[DFT (r2SCAN)] triclinic SrNi2O4 (strontium nickel oxide) (space group No. 2), start: r²SCAN: Eg (r2SCAN starting point of G0W0) = 0.55 eV